formula & symmetry & method & result \\
\hline
KAsOF4 & P2_1/c, #14 & r2SCAN meta-GGA & averaged K self-IFC 35 N/m; averaged As self-IFC 750 N/m; averaged O self-IFC 309 N/m; averaged F self-IFC 170 N/m \\
GeIrS & P21/c & r2SCAN meta-GGA & averaged Ge self-IFC 234 N/m; averaged Ir self-IFC 307 N/m; averaged S self-IFC 188 N/m \\
BaMnO2Se & Cmcm & r2SCAN meta-GGA & averaged Ba self-IFC 81 N/m; averaged Mn self-IFC 375 N/m; averaged O self-IFC 192 N/m; averaged Se self-IFC 91 N/m \\
Cu2C3S3 & P-1, #2 & r2SCAN meta-GGA & averaged Cu self-IFC 92 N/m; averaged C self-IFC 627 N/m; averaged S self-IFC 231 N/m \\
GaAlSb2 & R3m & r²SCAN+rVV10 & averaged Ga self-IFC 126 N/m; averaged Al self-IFC 137 N/m; averaged Sb self-IFC 151 N/m \\
EuGaSn & P6_3/mmc, #194 & r2SCAN meta-GGA & averaged Eu self-IFC 72 N/m; averaged Ga self-IFC 93 N/m; averaged Sn self-IFC 99 N/m \\
Ta4NiP & P4/mcc & r2SCAN meta-GGA & averaged Ta self-IFC 202 N/m; averaged Ni self-IFC 224 N/m; averaged P self-IFC 204 N/m \\
ε-indium(III) sulfide & - & r2SCAN meta-GGA & averaged In self-IFC 114 N/m; averaged S self-IFC 117 N/m \\
zinc oxide & P3m1, #156 & r2SCAN meta-GGA & averaged Zn self-IFC 177 N/m; averaged O self-IFC 205 N/m \\
Ag2In2SiS6 & Cc, #9 & r2SCAN meta-GGA & averaged Ag self-IFC 37 N/m; averaged In self-IFC 150 N/m; averaged Si self-IFC 316 N/m; averaged S self-IFC 143 N/m \\
Ba2BN2F & Pnma, #62 & r2SCAN meta-GGA & averaged Ba self-IFC 92 N/m; averaged B self-IFC 568 N/m; averaged N self-IFC 313 N/m; averaged F self-IFC 57 N/m \\
TlLuTe2 & R-3m, #166 & r²SCAN+rVV10 & averaged Tl self-IFC 25 N/m; averaged Lu self-IFC 96 N/m; averaged Te self-IFC 77 N/m \\
CuGeSiP3 & Cm, #8 & r2SCAN meta-GGA & averaged Cu self-IFC 118 N/m; averaged Ge self-IFC 207 N/m; averaged Si self-IFC 229 N/m; averaged P self-IFC 206 N/m \\
silver tetrachloroaurate & C2/c, #15 & r²SCAN+rVV10 & averaged Ag self-IFC 36 N/m; averaged Au self-IFC 294 N/m; averaged Cl self-IFC 95 N/m \\
CuBr2 & C2/m & r²SCAN+rVV10 & averaged Cu self-IFC 106 N/m; averaged Br self-IFC 77 N/m \\
Co7NiSi16 & Fm-3m & r2SCAN meta-GGA & averaged Co self-IFC 251 N/m; averaged Ni self-IFC 212 N/m; averaged Si self-IFC 178 N/m \\